Calculated properties

r²SCAN predicts that Fe3CuN [Pm-3m] has a volume of the conventional unit cell (Z = 1) of 54.20 Å³.